First-principles data

Calculations on Ti3Re3Si2B in P-6, No. 174 with r²SCAN yield a magnetic moment of 0.00 μB per atom.

Calculations on La6Al2As7 in R-3, No. 148 with PBE yield a magnetic moment of 0.00 μB per atom.

Calculations on NbI2Br2 in P-1, No. 2 with r2SCAN+D4 yield a magnetic moment of 0.00 μB per atom.

Calculations on Mo3MnCo2B4 in Pmm2, No. 25 with r²SCAN yield a magnetic moment of 0.18 μB per atom.

With r²SCAN, we obtain for BaSrMoO5 in Pna21 a magnetic moment of 0.00 μB per atom.

Calculations on Hf2CoNi in Fm-3m, No. 225 with r²SCAN yield a magnetic moment of 0.10 μB per atom.

Calculations on Ni2Te in R-3m, No. 166 with r2SCAN+rVV10 yield a magnetic moment of 0.00 μB per atom.

With HSE06, we obtain for Zn2ThSiN4 in I-42m, No. 121 a magnetic moment of 0.00 μB per atom.

With r²SCAN, we obtain for Ni5Be2H2 in I-4m2, No. 119 (remark: the magnetic order is undecided) a magnetic moment of 0.00 μB per atom.

Calculations on Li4Al3Ge3O12I sodalite with r²SCAN yield a magnetic moment of 0.00 μB per atom.

Calculations on BaNH in I4mm, No. 107 with r2SCAN+rVV10 yield a magnetic moment of 0.00 μB per atom.

Calculations on TiCuGa in P-6m2, No. 187 with r²SCAN yield a magnetic moment of 0.00 μB per atom.

With r²SCAN, we obtain for BaCu6P2 in P4/mmm a magnetic moment of 0.00 μB per atom.

Calculations on NiMnSe2 in R3m, No. 160 with r²SCAN yield a magnetic moment of 0.75 μB per atom.

Calculations on Fe(OH)2 in Cc, No. 9 with r2SCAN+rVV10 yield a magnetic moment of 0.00 μB per atom.

Calculations on CaAl2Si2O8 in P21, No. 4 with r²SCAN yield a magnetic moment of 0.00 μB per atom.

Calculations on Mn2VS3 in P63/mcm with r²SCAN yield a magnetic moment of 0.00 μB per atom.

Calculations on Mn7ZrO12 in Immm, No. 71 with r²SCAN yield a magnetic moment of 0.95 μB per atom.

Calculations on MnPtO3 in R3c, No. 161 with r²SCAN yield a magnetic moment of 0.00 μB per atom.

Calculations on rhombohedral CdTiO3 with r²SCAN yield a magnetic moment of 0.00 μB per atom.

Calculations on (SF2)(N3S3F3) in P1, No. 1 with r2SCAN+rVV10 yield a magnetic moment of 0.00 μB per atom.

Calculations on Pt6ZnGa in Fm-3m, No. 225 with r²SCAN yield a magnetic moment of 0.00 μB per atom.

With HSE06, we obtain for Fe2MoO4 in P4122, No. 91 a magnetic moment of 0.00 μB per atom. In experiments on Fe2MoO4 (inverse spinel, Fd-3m), the saturation moment per atom is 0.0257 μB (0 K).

With r²SCAN, we obtain for Ta2TcRhAs2 in P21/m, No. 11 a magnetic moment of 0.00 μB per atom.

Calculations on Pb2Sb2Te5 in P-3m1, No. 164 with r2SCAN+rVV10 yield a magnetic moment of 0.00 μB per atom.

With r2SCAN+rVV10, we obtain for Pb3Bi2 in R-3m, No. 166 a magnetic moment of 0.00 μB per atom.

Calculations on BaPd2H4 in I4/mmm, No. 139 with r²SCAN yield a magnetic moment of 0.00 μB per atom.

Calculations on KNaCa2(BO3)2 in P-6 with r²SCAN yield a magnetic moment of 0.00 μB per atom.

With r²SCAN, we obtain for BPO4 in P1, No. 1 a magnetic moment of 0.00 μB per atom.

With PBEsol, we obtain for Pt2AlSn2 in P-4m2, No. 115 a magnetic moment of 0.00 μB per atom.

Calculations on Ba3AuH5 in P4/mmm, No. 123 with r²SCAN yield a magnetic moment of 0.00 μB per atom.

With r²SCAN, we obtain for Zr2OsN2 in I4/mmm, No. 139 a magnetic moment of 0.00 μB per atom.